Q: What does r2SCAN+rVV10 with HSE06 band edges give for a chlorine-on-sulfur substitution in barium trisulfide (BaS₃) [P4̄2₁m] (atomic position 4e: 0.18, 0.68, 0.48)?
A: The zero-phonon line (ZPL) for electron capture at q = 0 is 1.29 eV, the dFC (electron capture, initial charge state 0) is 0.48 eV, the ⟨ħω⟩ (e⁻ capture, initial q = 0) is 30 meV, the Huang–Rhys factor (lower bound) for electron capture in the 0 charge state is 15.8, the classical barrier for nonradiative electron capture in the 0 charge state is 0.34 eV and the peak photon energy emitted if electron capture by the 0 charge state is radiative is 0.81 eV.

Task: estimate the HSE06 result for a neutral silicon vacancy (site 2 of 2) in Ge₅Si₂Sn₅ [Cm] (cell size N_atoms = 36) (remark: doubtful: a label or description may not fit the structure that was computed).
Answer: density of states within about 0.4 eV of the Fermi energy 0.155 states/eV per atom

Q: What does r2SCAN+rVV10 give for non-crystalline Ge₂₄As₃₁Te₈Se₃₇ (at.%) (remark: a learned potential made the glass)?
A: The average Born effective charge of As is 0.43 e, the average Born effective charge of Ge is 2.11 e, the average Born effective charge of Se is -1.49 e and the average Born effective charge of Te is -0.82 e.

Q: What does r2SCAN+rVV10 shifted to the HSE06 gap give for KLaTe₂ [R3̄m]?
A: The calculated optical absorption onset relative to Eg is 0.61 eV, the optical absorption edge at 10 μm⁻¹ (direct transitions only) is 2.91 eV, the direct absorption coefficient at 589 nm is 0.00 per μm and the ideal solar cell efficiency η (thickness L = 0.5 μm, direct absorption) is 5.2 %.